## Ce5CuSn3 (space group P63/mcm)
r²SCAN results
electrons per atom (filled shells, Sn 5s): 1.3
band centre from the Fermi level (filled shells, Sn 5s): -6.91 eV
electrons per atom (filled shells, Sn 5p): 2.9
band centre from the Fermi level (filled shells, Sn 5p): -1.53 eV